{"compound": "CsRb5Br6", "space_group": "C2/m", "method": "r2SCAN+rVV10", "C11 [GPa]": 24.7, "C12 [GPa]": 8.2, "C13 [GPa]": 13.1, "C22 [GPa]": 24.6, "C23 [GPa]": 13.0, "C33 [GPa]": 19.7}
{"compound": "Y₂NiRhAl₄", "space_group": "Amm2, no. 38", "method": "DFT (r2SCAN)", "C44 [GPa]": 41.5, "C55 [GPa]": 59.7, "C66 [GPa]": 96.3}